Computed values

Crystal & Symmetry & Theory & Result \\
\hline
AgHg2GaSe4 & I-42m & BEEF-vdW & volume of the conventional unit cell 466.0 Å³; number of atoms in the cell 16; volume per atom 29.13 Å³ \\
Pt$_2$Pd$_4$GeSi$_2$ & Amm2, #38 & DFT (PBE) & cell volume V 270.5 Å³; number of atoms in the cell 18 \\
NaNdTe2 & I41/amd & r²SCAN+rVV10 & conventional cell volume 524.0 Å³; number of formula units Z 4 \\
LaNiSb$_2$ & P4/nmm, #129 & SevenNet-0 (machine-learned potential) & volume of the conventional unit cell (8 atoms) 196.4 Å³ \\
tungsten mononitride & P6$_3$/mmc, #194 & DFT (PBEsol) & unit cell volume (8 atoms) 80.15 Å³ \\
high quartz (silica) & - & DFT-LDA & unit cell volume 120.4 Å³; number of formula units Z 3 \\
magnesium sulfide & P6$_3$mc, #186 & TPSS & cell volume 275.8 Å³; number of formula units Z 6 \\
β-beryllium nitride & - & HSE06 hybrid DFT & volume of the unit cell 67.19 Å³; number of atoms in the cell 10 \\
LiAuCuAl & F-43m & DFT (PBEsol) & unit-cell volume (Z = 4) 218.1 Å³; volume per atom 13.63 Å³ \\
LiBrF$_6$ & R$\bar{3}$, #148 & DFT (PBEsol) & conventional cell volume (hexagonal axes, Z = 3) 363.6 Å³; volume per atom 15.15 Å³ \\
ordered Sn$_{0.2}$Si$_{0.7}$Ge$_{0.1}$ & Cm, #8 & GFN1-xTB (tight binding) & volume of the unit cell 477.7 Å³; number of atoms in the cell 20 \\
dihafnium silicide & I4/mcm, #140 & r2SCAN meta-GGA & unit-cell volume 222.4 Å³; number of formula units Z 4 \\
Hf$_2$Zr$_2$C$_3$N & R$\bar{3}$m, #166 & DFT (PBEsol) & unit cell volume (hexagonal axes, 24 atoms) 295.0 Å³ \\
Zr$_3$Ir$_2$PdAl$_3$ & P$\bar{6}$2m, #189 & r2SCAN meta-GGA & unit cell volume 156.6 Å³; number of formula units Z 1 \\
MgZnSe2 & Pmm2 & r2SCAN meta-GGA & unit cell volume (4 atoms) 97.73 Å³ \\
In$_6$Te$_5$S & Cm, #8 & HSE06+D3(BJ) & unit cell volume 781.6 Å³; number of formula units Z 2; volume per atom 32.56 Å³ \\
Ta$_6$MoRh & Cmmm, #65 & DFT (PBEsol) & conventional cell volume (16 atoms) 266.8 Å³; volume per atom 16.68 Å³ \\
Na$_2$ScBiS$_4$ & P2/m, #10 & DFT-LDA & unit cell volume (Z = 1) 167.4 Å³ \\
Zr$_4$Nb$_3$VW$_4$ & P2/m, #10 & r2SCAN meta-GGA & conventional cell volume (12 atoms) 225.9 Å³; volume per atom 18.82 Å³ \\
LiRh$_6$Si$_4$ & P$\bar{6}$m2, #187 & SOGGA & volume of the conventional unit cell (Z = 1) 150.9 Å³ \\
Mg4GeS5 & I4 & HSE06 hybrid DFT & unit cell volume 362.4 Å³; number of formula units Z 2; volume per atom 18.12 Å³ \\
trimanganese silicide & Pm$\bar{3}$m, #221 & SevenNet-0 (machine-learned potential) & unit-cell volume 45.22 Å³; number of atoms in the cell 4 \\
Bi$_2$MgSnO$_6$ & R3, #146 & r²SCAN+rVV10 & conventional cell volume (hexagonal axes) 393.6 Å³; number of atoms in the cell 30 \\
Ag$_2$GaBO$_4$ & P2$_1$/c, #14 & r2SCAN meta-GGA & unit cell volume 361.3 Å³; number of atoms in the cell 32 \\